## zinc blende GaAs, complex of C incorporated on the As sublattice and In incorporated on the Ga sublattice
hybrid DFT (HSE06) results
binding energy of the complex ((C_As–In_Ga)′ formed from C_As′ + In_Ga×, positive = bound): 0.11 eV

## Ta3Ir4Al [P4/mmm]
DFT (r2SCAN) results
imaginary part of the interband dielectric function at 3 eV: 21
imaginary part of the interband dielectric function at 5 eV: 12

## ordered BaSe₀.₅S₀.₅ [R-3m]
r2SCAN+rVV10 results
electron effective mass m_n* (density of states): 1.1 m0
CB effective density of states at 300 K: 2.7e+19 cm^-3
E_CB2 − E_CB1: 2.80 eV
hole effective mass m_h*: 0.96 m0
DOS effective mass m*_DOS (holes): 2.0 m0
hole effective density of states (Nv) at 300 K: 7e+19 cm^-3

## Ti3Si4 [Cmcm]
DFT (r2SCAN) results
(ρλ)_max (worst transport axis): 32.4 ×10⁻¹⁶ Ω m²

## Au₃VSe₄ [P-43m], +1.5% (110) biaxial strain
PET-MAD-S 1.6 (machine-learned potential) results
lowest optical phonon frequency at Γ (imaginary shown as negative): 19.76 cm-1

## ScP3O9 [Cc], holes
HSE06 + SOC results
remark: The holes are so heavy that they may hop rather than move in bands, which the calculation assumes
max. power factor/τ (T = 300 K): 8.9 ×10¹⁰ W/(m K² s)
max. power factor/τ (T = 600 K): 8.3 ×10¹⁰ W/(m K² s)
max. power factor/τ (T = 900 K): 7.5 ×10¹⁰ W/(m K² s)

## ordered Ge₀.₅Si₀.₅ [I-4m2]
hybrid DFT (HSE06) results
computed lowest direct bandgap: 0.86 eV
computed SOC-corrected band gap: 0.79 eV
observed: Ge0.5Si0.5 (alloy, amorphous): optical gap 1.45 eV (film, hydrogenated a-Si,Ge:H, about 50 at.% Ge, glow discharge, Tauc plot)

## BaPdSb₂ [Cmcm]
DFT (r2SCAN) results
plasma frequency along the a axis: 3.7 eV
ω_p (E ∥ b): 2.0 eV
ω_p (E ∥ c): 4.3 eV

## LaYSe₃ [Pnma]
DD-RSH-CAM results
computed band-gap energy: 2.98 eV

## ScZrRhCu [F-43m], at 3 GPa
DFT (LDA) results
computed band-gap energy: 0.00 eV

## ZnSnSbAs [Cc], C incorporated on the Sb sublattice, Δμ at the growth limit of lowest defect ΔH_f
r2SCAN+rVV10 with HSE06 band edges results
defect formation energy with E_F halfway between the VBM and CBM: 2.61 eV

## Cu₂FeGaSe₄ [I-42m]
MACE-MPA-0 (machine-learned potential) results
lowest optical phonon frequency at Γ (imaginary shown as negative): 71.42 cm-1

## La₃NiSn₃Ge₂ [P-62m]
DFT (r2SCAN) results
Ge 4p PDOS at E_F (states/eV/Ge atom): 0.35

## LaGdOs2P2O2 [P4mm]
DFT (r2SCAN) results
magnitude of the Gd quadrupole coupling constant: 350 MHz
Gd NQR frequency ν_NQR (highest line): 175 MHz
V_zz at the O nucleus: -0.97 ×10²¹ V/m²
EFG asymmetry parameter η at the O site: 0.01
magnitude of the O quadrupole coupling constant: 0.603 MHz
O NQR frequency ν_NQR (highest line): 0.181 MHz

## V₂Rh₅Pt₅ [C2/m]
DFT (r2SCAN) results
first-neighbor distance r(V–Rh): 2.60 Å
first-neighbor distance r(Rh–Pt): 2.63 Å
shortest Pt–Pt distance: 2.66 Å

## MgZnGe₂O₆ [R3]
DFT (PBEsol) results
average volume per atom: 9.9 Å³/atom